Computed values

Formula; Symmetry; Functional; Result
manganese gallium iridium oxide (MnGaIrO6); C2/c, No. 15; r2SCAN+U; "mean on-site interatomic force constant (IFC) for Mn 226 N/m; mean on-site interatomic force constant (IFC) for Ga 253 N/m; mean on-site interatomic force constant (IFC) for Ir 732 N/m; mean on-site interatomic force constant (IFC) for O 227 N/m"
Mg2TiSnO6; R3; DFT (r2SCAN); "mean on-site interatomic force constant (IFC) for Mg 173 N/m; mean on-site interatomic force constant (IFC) for Ti 351 N/m; mean on-site interatomic force constant (IFC) for Sn 429 N/m; mean on-site interatomic force constant (IFC) for O 216 N/m"
MnHf(SO4)3; R3c, No. 161; r2SCAN+U; "mean on-site interatomic force constant (IFC) for Mn 143 N/m; mean on-site interatomic force constant (IFC) for Hf 413 N/m; mean on-site interatomic force constant (IFC) for S 1268 N/m; mean on-site interatomic force constant (IFC) for O 380 N/m"
tetragonal MnFeAs; -; DFT (r2SCAN); "mean on-site interatomic force constant (IFC) for Mn 87 N/m; mean on-site interatomic force constant (IFC) for Fe 126 N/m; mean on-site interatomic force constant (IFC) for As 155 N/m"
EuSnSbO6; P312, No. 149; DFT (r2SCAN); "mean on-site interatomic force constant (IFC) for Eu 165 N/m; mean on-site interatomic force constant (IFC) for Sn 437 N/m; mean on-site interatomic force constant (IFC) for Sb 579 N/m; mean on-site interatomic force constant (IFC) for O 212 N/m"
calcium magnesium selenide (Ca2MgSe3); Immm, No. 71; DFT (r2SCAN); "mean on-site interatomic force constant (IFC) for Ca 85 N/m; mean on-site interatomic force constant (IFC) for Mg 43 N/m; mean on-site interatomic force constant (IFC) for Se 86 N/m"
KAlSiS4; I-4, No. 82; r2SCAN+rVV10; "mean on-site interatomic force constant (IFC) for K 48 N/m; mean on-site interatomic force constant (IFC) for Al 208 N/m; mean on-site interatomic force constant (IFC) for Si 293 N/m; mean on-site interatomic force constant (IFC) for S 158 N/m"
Sr2AgPtO6; P21/c; DFT (r2SCAN); "mean on-site interatomic force constant (IFC) for Ag 161 N/m; mean on-site interatomic force constant (IFC) for Sr 108 N/m; mean on-site interatomic force constant (IFC) for Pt 574 N/m; mean on-site interatomic force constant (IFC) for O 138 N/m"
NpI3 (neptunium triiodide); Cmcm, No. 63; r2SCAN+rVV10; "mean on-site interatomic force constant (IFC) for Np 97 N/m; mean on-site interatomic force constant (IFC) for I 59 N/m"
trigonal kalsilite (KAlSiO4); -; DFT (r2SCAN); "mean on-site interatomic force constant (IFC) for K 35 N/m; mean on-site interatomic force constant (IFC) for Al 486 N/m; mean on-site interatomic force constant (IFC) for Si 777 N/m; mean on-site interatomic force constant (IFC) for O 342 N/m"
yttrium gallium chromium oxide (Y3Ga3Cr2O12); Ia-3d, No. 230; r2SCAN+U; "mean on-site interatomic force constant (IFC) for Y 212 N/m; mean on-site interatomic force constant (IFC) for Ga 379 N/m; mean on-site interatomic force constant (IFC) for Cr 365 N/m; mean on-site interatomic force constant (IFC) for O 227 N/m"
tetragonal magnesium manganite; -; r2SCAN+U; "mean on-site interatomic force constant (IFC) for Mg 187 N/m; mean on-site interatomic force constant (IFC) for Mn 333 N/m; mean on-site interatomic force constant (IFC) for O 213 N/m"